DFT results

Compound & Space group & System & Functional & Remark & Result \\
\hline
Mo2Ga2C & P63/mmc & Al substituting for Mo, 1 in 16 & DFT-HSE06 & - & electronic DOS in a window of about ±0.4 eV centered on the Fermi energy 0.295 states/eV per atom \\
BaAu2Se2 (001) surface & I41/amd & terminated by Se over half a layer of Ba and 2 Au, from the bulk band edges & DFT-HSE06 & - & surface EA 2.93 eV \\
PbSeO4 & P21/c & - & DFT-r2SCAN & - & incompressibility 57 GPa \\
K2TlPuF6 & P21/c & - & r2SCAN+U & - & 6d orbital population per Pu atom (occupied states) 1.0; occupied Pu 6d band centre relative to the VBM -5.63 eV; 5f orbital population per Pu atom (occupied states) 5.2; occupied Pu 5f band centre relative to the VBM -0.48 eV; 2p orbital population per F atom (occupied states) 5.6; occupied F 2p band centre relative to the VBM -5.14 eV \\
rhombohedral Bi2Te3 & R-3m & -1.2% [1-100] uniaxial strain & PET-OMat-S+D3(BJ) (machine-learned potential) & - & lowest optical phonon frequency at Γ (imaginary shown as negative) 37.41 cm-1 \\
BaZr(BO3)2 & R-3c & (01-12) surface, ending in O over half a plane of Ba and B, from the bulk band edges & DFT-HSE06 & - & E_vac − E_VBM 7.16 eV \\
Ba2Pd4Al3 & Cmce & - & DFT-r2SCAN & - & Ba 5d partial density of states at the Fermi level per eV per Ba atom 0.50; Pd 4d partial density of states at the Fermi level per eV per Pd atom 0.18; Al 3p partial density of states at the Fermi level per eV per Al atom 0.54 \\
LaGaTe2 & P21/m & Br_Te, atomic position 2e: 0.7, 0.25, 0.42 & r2SCAN+rVV10 with HSE06 band edges & - & (0/+1) donor level above the valence band 1.52 eV; (0/+1) donor level below the conduction band 0.00 eV \\
Cu2InGaTe4 & I-4 & - & derived from AMSET without the carriers' screening of phonons (r2SCAN's bands fitted to HSE06's, with spin-orbit coupling), and from the phonons' Boltzmann equation (r2SCAN) & - & figure of merit zT at 600 K and optimal hole doping, with κ_l scaled from its 300 K value 0.356 \\
Cu2ZnSiS4 & Pmn21 & N on S's site, site 2a at 0 0.68 0.34 & r2SCAN with HSE06 band edges & further charges may be stable & (-1/0) acceptor level above the valence band 0.70 eV; (-1/0) acceptor level below the conduction band 1.97 eV \\
C3H3InO6 & P63 & - & r2SCAN+rVV10 & - & electric field gradient (EFG) V_zz at indium nuclei 3.52 ×10²¹ V/m²; η_Q(In) 0.34; abs(C_Q) for In 65.8 MHz; frequency of the uppermost In NQR line 10.9 MHz \\
CaGa2O4 & Pna21 & - & DFT-r2SCAN & - & modulus of rigidity 41.3 GPa; Young's modulus 107 GPa; ν 0.30; volumetric mass density 4.44 g/cm³; bulk modulus (K) 85.0 GPa; universal anisotropy index A^U 0.40 \\